Within DFT-HSE06, FeCu<sub>5</sub>O<sub>4</sub> (P-1, no. 2) is found to have a volume per atom of 14.0 Å³ per atom. Within r2SCAN+rVV10, P-6m2 WN(0001) on P63/mcm Ti5Si3(0001) is found to have an ideal work of separation (W<sub>sep</sub>) of 5.98 J/m², a minimum interfacial distance of 2.55 angstrom and a contact potential difference (CPD) of 0.921 eV. Within r2SCAN with hybrid band edges, Si<sub>0.9</sub>Ba<sub>0.1</sub>O<sub>1.63</sub>N<sub>0.18</sub> on GaN (remark: a learned potential made the glass) is found to have a valence band discontinuity (barrier for holes) of 0.555 eV. Within r2SCAN+rVV10, MgCaNa<sub>2</sub>Sb<sub>2</sub> (Pmc2<sub>1</sub>, no. 26) is found to have a computed energy band gap of 1.30 eV.